rhombohedral Y8AsTe4S3 (#166) was studied in r2SCAN+rVV10, where its L* (CIELAB colour) equals 67, its CIE a* equals 2, its yellowness (b*) equals 17 and its C* equals 17.